{"formula": "ZrIrH6", "sg": "F-43m, No. 216", "xc": "r²SCAN", "remark": "the magnetic order is undecided", "min(E_non-FM) − EFM [meV per magnetic atom]": 0.0}
{"formula": "rubidium tetrafluoroaurate", "sg": "I4/mcm, No. 140", "xc": "r2SCAN+rVV10", "theoretical density [g/cm3]": 5.45, "energy of cohesion [eV atom⁻¹]": 3.33, "measured": "density 5.25 g/cm³ (KBrF4 type, powder, X-ray density)"}